Simulation summary

crystal, symmetry, functional, R(450 nm) [%], R(550 nm) [%], R(633 nm) [%], R(650 nm) [%]
Mg2NiCu4Zn, P4/mmm, r²SCAN, 55, 71, 76, 76
Ca3MgRh, C2/m, r²SCAN, 54, 56, 60, 61
Cu5ZnP, P4/mmm, r²SCAN, 44, 54, 68, 70
Ni4ZnIn, C2/m, r²SCAN, 45, 49, 57, 58
Cu3Ag, P2_1/m, r²SCAN, 60, 68, 75, 77
YScRh2, P4/mmm, r²SCAN, 30, 45, 55, 56
Fe4ZnGaC2, P-6m2, r²SCAN, 52, 54, 54, 55
HoMg2Cu9, P6_3/mmc, r²SCAN, 60, 66, 77, 79
SrPtSi2, Cmcm, r²SCAN, 38, 43, 46, 46
BaAuGa3, I4mm, r²SCAN, 51, 55, 64, 66
Zr6IrIn2, P-62m, r²SCAN, 50, 49, 52, 52
Sc6Ni2Si, Immm, r²SCAN, 48, 52, 52, 53
Sr2PtAg, Amm2, r²SCAN, 43, 41, 53, 53
Hf2AuC, Cmcm, r²SCAN, 43, 49, 45, 45
Y2ZrIr4Ge3, P-4m2, r²SCAN, 49, 43, 43, 43
Ni5Cu2Al, I4/mmm, r²SCAN, 62, 67, 68, 69
BiSb, P2/m, r²SCAN+rVV10, 77, 74, 69, 69
TiCo2Cu, Fm-3m, r²SCAN, 54, 52, 50, 50
HfZr2Pd9, P4/mmm, r²SCAN, 68, 62, 58, 57
BaCu5In2, Immm, r²SCAN, 54, 70, 75, 75
Hf6Pd7Ga16, Fm-3m, r²SCAN, 58, 59, 56, 57
AgCu2SnTe4, I-42m, r²SCAN+rVV10, 29, 23, 24, 25
Ni3RhGa4, R3, r²SCAN, 48, 51, 51, 52
Hg, Im-3m, r²SCAN, 62, 57, 54, 54
MgGa4Al4, I4/mmm, r²SCAN, 91, 91, 91, 90
Mg14ZrAl, Amm2, r²SCAN, 78, 78, 79, 79
Nb2PtSe2S4, C2/m, r²SCAN+rVV10, 36, 35, 33, 33
SrMg3In4, P4/mmm, r²SCAN, 72, 73, 80, 81
Mg2Pd8Sb, C2/m, r²SCAN, 53, 58, 61, 61
Ni2PtZn, I4/mmm, r²SCAN, 61, 67, 68, 68
Mg2Pt3Au3, Pmmm, r²SCAN, 61, 64, 61, 62
SrPd7Bi2P2, C2/m, r²SCAN, 47, 49, 51, 50